Calculated properties

Q: What does r2SCAN+rVV10 give for RbMgScCl6 [P-31c]?
A: The energy above hull (E_hull) is 15 meV per atom, the atomisation energy per atom is 4.03 eV per atom and the mass density is 2.34 g/cm3.

Task: estimate the r²SCAN result for Tm3Co11B4 [P6/mmm].
Answer: energy above hull (E_hull) 29 meV per atom, mass density 9.59 g/cm3 and net magnetic moment excluding 4f moments 10.47 μB per formula unit

Experiment gives YNbO4 (β-fergusonite, C2/c) a density of 5.57 g/cm³ (calculated from cell).
Task: estimate the r²SCAN result for YNbO4 [C2/m].
Answer: energy above hull (E_hull) 116 meV per atom, atomisation energy per atom 7.00 eV per atom and mass density 4.45 g/cm3

Experimentally, BaMnF6 (BaGeF6 type, R-3m) has a density of 4.58 g/cm³ (X-ray density).
Task: estimate the r2SCAN+U result for BaMnF6 [R-3].
Answer: energy above hull (E_hull) 50 meV per atom and mass density 4.33 g/cm3